Computed values

1. Ge₀.₈Al₀.₂O₁.₉ on top of 4H-SiC: r2SCAN with hybrid band edges (remark: a learned potential made the glass) valence-edge offset (barrier for holes) 3.31 eV
2. MnH10As4O16 [P-1]: r2SCAN+U+rVV10 zz component of the Mn electric-field-gradient tensor in its principal axis system -2.26 ×10²¹ V/m², manganese electric field gradient (EFG) asymmetry parameter 0.25, size of the Mn NMR quadrupolar coupling C_Q 18.0 MHz, highest NQR transition frequency for Mn 5.35 MHz
3. InGa4Al3N8 [P3m1], neutral In-on-Ga antisite (site 1 of 4), 48-atom cell, from the pure elements: PBEsol defect formation enthalpy ΔH_f 1.56 eV
4. SrLaAsSe [R3m, no. 160], Vac_{As}: HSE06 (remark: further charges may be stable) ε(3+/2+) − E_v 0.38 eV, E_c − ε(3+/2+) 0.99 eV, ε(2+/1+) − E_v 1.26 eV, E_c − ε(2+/1+) 0.11 eV, ε(1+/0) − E_v 1.35 eV, E_c − ε(1+/0) 0.02 eV
5. BiIn2GaS6 [P21/m], Ga vacancy: r2SCAN+rVV10 with HSE06 band edges (remark: further charges may be stable) ε(3+/1+) − E_v 0.89 eV, E_c − ε(3+/1+) 1.83 eV, ε(1+/1-) − E_v 1.35 eV, E_c − ε(1+/1-) 1.36 eV, ε(1-/3-) − E_v 1.58 eV, E_c − ε(1-/3-) 1.14 eV
6. Mg₈Pd₂Pt [Immm, no. 71]: r2SCAN Mg–Pd nearest-neighbor distance 2.76 Å, Mg–Pt nearest-neighbor distance 2.82 Å
7. P6/mmm NbAu₂(10-10) grown on C222₁ Y₃TaO₇(110): r2SCAN+rVV10 (remark: this method failed a lab check: work of separation) W_sep 2.57 J/m²
8. K₂Ce₂MnSe₆ [C2/m, no. 12]: HSE06 computed smallest direct gap 1.42 eV
9. Sc₅Rh₄Ag [P4/mmm, no. 123]: r2SCAN partial DOS of Sc 3d states at E_F per eV and Sc atom 0.36, partial DOS of Rh 4d states at E_F per eV and Rh atom 0.20, partial DOS of Ag 4d states at E_F per eV and Ag atom 0.060
10. BaSn₂VF₈ [P-1, no. 2]: r2SCAN+U stiffness coefficient c45 1.0 GPa, stiffness coefficient c46 0.3 GPa, stiffness coefficient c56 1.0 GPa
11. Si₃₁C₃₃ [P-43m, no. 215]: r2SCAN G-modulus 206 GPa, Young's modulus 475 GPa
12. SrAuBi₂, (100) slab, ~7 Å thick, indexed on the ordered crystal's axes, outermost Sr replaced by Ba: BEEF-vdW work function 3.34 eV
13. BaLaSn₂Ge₂ [P-3m1, no. 164]: PBEsol lowest q = 0 optical phonon frequency ν_opt (minus sign if imaginary) 63.92 cm⁻¹
14. Si7C8P [F-43m]: r2SCAN crystallographic density D_x 3.30 g/cm3, E_hull (compound itself excluded from the hull) 86 meV/atom, atomization energy per atom 6.24 eV atom⁻¹, Fermi-level density of states 0.09 per eV per atom
15. CuSn₂GaO₄ [C2/m, no. 12], +3% uniaxial deformation along [001], cell otherwise fixed: HSE06 lowest q = 0 optical phonon frequency ν_opt (minus sign if imaginary) 67.46 cm⁻¹
16. Sc₈Fe₃RuPd₄ [I4/mmm, no. 139], 12 GPa: PBEsol volume per atom 14.8 Å3/atom